Calculated properties

compound; symmetry; method; result
Cr3Ge; Pm-3n; SG4; conventional cell volume (Z = 2) 93.10 Å³
rock-salt PbTe; Fm-3m; MS2; "conventional cell volume 266.4 Å³; number of formula units Z 4; volume per atom 33.30 Å³"